r²SCAN+U predicts that AgZn7Ni8O16 (R-3m) has a unit cell volume (hexagonal axes) of 921.6 Å³, a number of atoms in the cell of 96 and a volume per atom of 9.600 Å³.
r²SCAN+rVV10 predicts that Sc2Sb2SeS5 (Pm) has a unit cell volume of 237.7 Å³ and a number of formula units Z of 1.
DFT (r2SCAN) gives Y2AlSi2 (Immm) a unit cell volume (10 atoms) of 203.6 Å³.
DFT (r2SCAN) predicts that ordered SrSe0.5Te0.5 (R3m) has a unit cell volume (hexagonal axes) of 414.1 Å³ and a number of atoms in the cell of 12.
DFT (LDA) gives α-Sn (Fd-3m) a unit cell volume (8 atoms) of 263.6 Å³ and a volume per atom of 32.95 Å³.
SevenNet-0 (machine-learned potential) gives NaIF6 (R-3) (remark: doubtful: it relaxed to a cell whose proportions differ from the given one's by over 8%) a unit cell volume (hexagonal axes) of 379.0 Å³ and a number of atoms in the cell of 24.
HISS gives CaLa2ZrO6 (R-3) a unit cell volume (hexagonal axes, 30 atoms) of 443.3 Å³ and a volume per atom of 14.78 Å³.
DFT (r2SCAN) gives Sc5MgAg6 (Immm) a unit cell volume (24 atoms) of 471.4 Å³.
DFT (r2SCAN) gives MgTiVN3 (P63mc) a unit cell volume (Z = 2) of 110.5 Å³.
PET-OMat-S (machine-learned potential) gives ordered ScHf2.5Zr0.5N4 (I4/mmm) a unit cell volume of 372.8 Å³ and a number of atoms in the cell of 32.
GFN1-xTB (tight binding) gives Al2PAs (R-3m) a unit cell volume (hexagonal axes) of 201.6 Å³, a number of formula units Z of 3 and a volume per atom of 16.80 Å³.
SevenNet-0 (machine-learned potential) predicts that ordered TiW0.5Mo0.5Co4 (P3m1) has a unit cell volume of 146.8 Å³ and a number of atoms in the cell of 12.
DFT (PBEsol) gives Rb2SnBr3I3 (Fmm2) a unit cell volume (36 atoms) of 1369 Å³.
DFT (r2SCAN) predicts that MgWN2 (P-6m2) has a unit cell volume (8 atoms) of 78.24 Å³.
DFT (PBEsol) gives Li2RhO3 (Immm) a unit cell volume (Z = 2) of 103.8 Å³.
PET-OMat-S (machine-learned potential) predicts that MnPt2Cd (P4/mmm) has a unit cell volume (4 atoms) of 65.00 Å³.
DFT (r2SCAN) gives Hf3Au4In5 (P-43m) a unit cell volume of 270.4 Å³ and a number of atoms in the cell of 12.
PBE+D3(BJ) predicts that TaPtTe4 (P2/m) has a unit cell volume (Z = 1) of 156.0 Å³ and a volume per atom of 26.00 Å³.
rVV10 predicts that Ir3P3I5Cl (P31m) has a unit cell volume (12 atoms) of 308.9 Å³ and a volume per atom of 25.74 Å³.
PET-OMat-S (machine-learned potential) gives gallium selenide (P63/mmc) a unit cell volume (4 atoms) of 86.54 Å³ and a volume per atom of 21.64 Å³.
DFT (r2SCAN) predicts that MgNi6Sb (Pmm2) has a unit cell volume (Z = 1) of 97.44 Å³.
DFT (PBE) gives Hg3SeTe2 (C222) a unit cell volume of 372.6 Å³, a number of formula units Z of 2 and a volume per atom of 31.05 Å³.
PBE+U predicts that Li3Fe3TiO8 (R-3m) has a unit cell volume (hexagonal axes, 45 atoms) of 455.4 Å³.
DFT (PBEsol) gives Ce2Rh3Al (R-3m) a unit cell volume (hexagonal axes, 18 atoms) of 314.5 Å³.
SevenNet-0 (machine-learned potential) predicts that ordered TaAs0.5P0.5 (Imm2) has a unit cell volume (8 atoms) of 135.1 Å³.
r²SCAN+U gives V2SiO5 (Fddd) a unit cell volume (64 atoms) of 718.1 Å³ and a volume per atom of 11.22 Å³.
PW91 gives wurtzite gallium phosphide a unit cell volume (4 atoms) of 84.94 Å³.
PBE+U predicts that LaBMnO5 (P31) has a unit cell volume (24 atoms) of 299.8 Å³.
DFT (r2SCAN) gives LiDySe2 (R-3m) a unit cell volume (hexagonal axes, Z = 3) of 276.8 Å³.
DFT (PBEsol) predicts that HfTaNbN3 (Imm2) has a unit cell volume of 129.7 Å³, a number of atoms in the cell of 12 and a volume per atom of 10.81 Å³.
DFT (PBEsol) predicts that Cs4Pb4Cl3F9 (P4mm) has a unit cell volume (Z = 1) of 520.4 Å³.
DFT (PBE) gives La3Fe7Pt2 (R-3m) a unit cell volume (hexagonal axes, 36 atoms) of 622.8 Å³ and a volume per atom of 17.30 Å³.